DFT results

r²SCAN predicts that HfTa₅Mo₆ (Immm, #71) has a bulk modulus of 224 GPa.